{"formula": "In₁₁La₂Ni₁₅", "sg": "#8", "xc": "r2SCAN meta-GGA", "D_calc [g/cm³]": 8.83, "formation energy ΔE_cp relative to the most competing phases [meV per atom]": 30, "cohesive energy E_c [eV/atom]": 3.96, "DOS at the Fermi level [per eV per atom]": 0.67}
{"formula": "CuO₃Pt₂", "sg": "#10", "xc": "r2SCAN meta-GGA", "D_calc [g/cm³]": 11.37, "formation energy ΔE_cp relative to the most competing phases [meV per atom]": 43, "cohesive energy E_c [eV/atom]": 4.53, "DOS at the Fermi level [per eV per atom]": 0.24}
{"formula": "Zn13TiO14", "sg": "P1", "xc": "r2SCAN meta-GGA", "D_calc [g/cm³]": 5.54, "formation energy ΔE_cp relative to the most competing phases [meV per atom]": 72, "cohesive energy E_c [eV/atom]": 3.96, "DOS at the Fermi level [per eV per atom]": 0.05}
{"formula": "Ba₂FLuO₃", "sg": "#129", "xc": "r2SCAN meta-GGA", "D_calc [g/cm³]": 6.827, "average distance from each atom to its closest neighbor [angstrom]": 2.331, "a-axis lattice constant [angstrom]": 4.289, "length of lattice vector c [angstrom]": 13.66, "mean Lu-site bond distance (CN = 5) [angstrom]": 2.157}
{"formula": "TiY₈", "sg": "#139", "xc": "r2SCAN meta-GGA", "D_calc [g/cm³]": 4.44}
{"formula": "AgRu₂", "sg": "#155", "xc": "r2SCAN meta-GGA", "D_calc [g/cm³]": 11.77, "average distance from each atom to its closest neighbor [angstrom]": 2.712, "a-axis lattice constant [angstrom]": 4.776, "length of lattice vector c [angstrom]": 13.29, "mean Ag-site bond distance (CN = 12) [angstrom]": 2.749}
{"formula": "2H-MoSe2", "sg": "P63/mmc", "xc": "r2SCAN+rVV10", "D_calc [g/cm³]": 6.72, "formation energy ΔE_cp relative to the most competing phases [meV per atom]": 6, "cohesive energy E_c [eV/atom]": 4.55, "measured": "density 6.9806 g/cm³ (hexagonal, single crystal), cohesive energy 4.55 eV per atom (heats of formation)"}
{"formula": "Bi4Ni2O9", "sg": "P21/c", "xc": "r2SCAN meta-GGA", "D_calc [g/cm³]": 9.39, "formation energy ΔE_cp relative to the most competing phases [meV per atom]": 72, "cohesive energy E_c [eV/atom]": 4.07}
{"formula": "Cu3Te2", "sg": "P21/m", "xc": "r2SCAN meta-GGA", "D_calc [g/cm³]": 7.46, "formation energy ΔE_cp relative to the most competing phases [meV per atom]": 24, "cohesive energy E_c [eV/atom]": 3.30, "DOS at the Fermi level [per eV per atom]": 0.39}
{"formula": "PSSe₂Zn", "sg": "#2", "xc": "HSE06+D3", "D_calc [g/cm³]": 4.280, "average distance from each atom to its closest neighbor [angstrom]": 2.196, "a-axis lattice constant [angstrom]": 6.107, "b-axis lattice constant [angstrom]": 6.190, "length of lattice vector c [angstrom]": 7.595, "mean nearest-neighbour (NN) separation for sulfur [angstrom]": 2.015}
{"formula": "non-crystalline (In₂O₃)₀.₃₃₃(HfO₂)₀.₃₂(ZnO)₀.₁₈₇(SnO₂)₀.₁₆", "xc": "r2SCAN+rVV10", "remark": "a learned potential made the glass", "material density [g/cm³]": 7.349, "Young's modulus [GPa]": 104.434, "⟨CN_cation⟩": 5.615, "average bond distance [angstrom]": 2.112, "formation energy relative to the pure elements [eV/atom]": -2.270}
{"formula": "non-crystalline Ge₂₈Si₁₀As₁₀Se₅₂ (at.%)", "xc": "r2SCAN+rVV10", "remark": "a learned potential made the glass", "material density [g/cm³]": 4.23}
{"formula": "PSe₂", "sg": "#12", "xc": "r2SCAN+rVV10", "D_calc [g/cm³]": 4.43}
{"formula": "Ba₂In₄Pt₃Rh", "sg": "#115", "xc": "r2SCAN meta-GGA", "remark": "elastically unstable", "D_calc [g/cm³]": 9.76}
{"formula": "Sc3WO", "sg": "Pm-3m", "xc": "r2SCAN meta-GGA", "D_calc [g/cm³]": 6.730, "average distance from each atom to its closest neighbor [angstrom]": 2.358, "a-axis lattice constant [angstrom]": 4.355, "mean W-site bond distance (CN = 12) [angstrom]": 3.079}
{"formula": "C₉H₂₇Si₃Sn", "sg": "#155", "xc": "r2SCAN+rVV10", "D_calc [g/cm³]": 1.23}
{"formula": "amorphous Zr66Si34", "xc": "r2SCAN meta-GGA", "remark": "a learned potential made the glass", "material density [g/cm³]": 5.81}
{"formula": "Ge", "sg": "C2/m", "xc": "r2SCAN+rVV10", "D_calc [g/cm³]": 5.27, "formation energy ΔE_cp relative to the most competing phases [meV per atom]": 38, "cohesive energy E_c [eV/atom]": 4.02, "DOS at the Fermi level [per eV per atom]": 0.04, "measured": "Ge (Fd-3m): cohesive energy 376.6 kJ/mol (atomisation enthalpy); Ge (cubic, Fd-3m): density 5.323 g/cm³ (298 K)"}
{"formula": "amorphous Bi58Pb42 oxide", "xc": "r2SCAN+rVV10", "remark": "a learned potential made the glass", "material density [g/cm³]": 8.37}
{"formula": "Cs₈PbSn₃Te₁₂", "sg": "#10", "xc": "HSE06+D3", "D_calc [g/cm³]": 5.45, "formation energy ΔE_cp relative to the most competing phases [meV per atom]": 40}
{"formula": "Ga₅NiSiSr₂", "sg": "#51", "xc": "r2SCAN meta-GGA", "D_calc [g/cm³]": 5.45, "formation energy ΔE_cp relative to the most competing phases [meV per atom]": 50, "cohesive energy E_c [eV/atom]": 3.50, "DOS at the Fermi level [per eV per atom]": 0.29}
{"formula": "InKMgSr", "sg": "#216", "xc": "r2SCAN meta-GGA", "D_calc [g/cm³]": 3.042, "average distance from each atom to its closest neighbor [angstrom]": 3.612, "a-axis lattice constant [angstrom]": 8.342, "mean K-site bond distance (CN = 8) [angstrom]": 3.612}
{"formula": "B₃NaSi", "sg": "#166", "xc": "r2SCAN+rVV10", "D_calc [g/cm³]": 2.37, "cohesive energy E_c [eV/atom]": 5.11}
{"formula": "HfZr3O6", "sg": "Cmm2", "xc": "r2SCAN meta-GGA", "D_calc [g/cm³]": 8.13, "cohesive energy E_c [eV/atom]": 7.42, "DOS at the Fermi level [per eV per atom]": 0.132}
{"formula": "CsDyMgSe₃", "sg": "#63", "xc": "r2SCAN+rVV10", "D_calc [g/cm³]": 5.00, "formation energy ΔE_cp relative to the most competing phases [meV per atom]": 13}
{"formula": "non-crystalline Ge₁₉Si₂₈Se₄₀S₁₃ (at.%)", "xc": "r2SCAN+rVV10", "remark": "a learned potential made the glass", "material density [g/cm³]": 3.49}
{"formula": "AuGe₄Ir₃La₂", "sg": "#115", "xc": "r2SCAN meta-GGA", "remark": "elastically unstable", "D_calc [g/cm³]": 11.6}
{"formula": "La2PdCu3", "sg": "Pmma", "xc": "r2SCAN meta-GGA", "D_calc [g/cm³]": 7.54, "formation energy ΔE_cp relative to the most competing phases [meV per atom]": 9, "cohesive energy E_c [eV/atom]": 4.32, "DOS at the Fermi level [per eV per atom]": 0.71}
{"formula": "Fe₉Sn", "sg": "#65", "xc": "r2SCAN meta-GGA", "D_calc [g/cm³]": 8.21, "formation energy ΔE_cp relative to the most competing phases [meV per atom]": 31, "cohesive energy E_c [eV/atom]": 4.49, "DOS at the Fermi level [per eV per atom]": 0.54}
{"formula": "Ag₄Bi₂O₅", "sg": "#52", "xc": "r2SCAN meta-GGA", "D_calc [g/cm³]": 8.48, "formation energy ΔE_cp relative to the most competing phases [meV per atom]": 6, "cohesive energy E_c [eV/atom]": 3.42}
{"formula": "Ge₂N", "sg": "#2", "xc": "r2SCAN meta-GGA", "D_calc [g/cm³]": 5.12, "formation energy ΔE_cp relative to the most competing phases [meV per atom]": 88, "cohesive energy E_c [eV/atom]": 4.19}
{"formula": "non-crystalline Ge₃₅Te₁₆Se₄₉ (at.%)", "xc": "r2SCAN+rVV10", "remark": "a learned potential made the glass", "material density [g/cm³]": 4.567, "Young's modulus [GPa]": 19.612, "mean coordination number (MCN)": 2.700, "average bond distance [angstrom]": 2.451, "formation energy relative to the pure elements [eV/atom]": -0.136}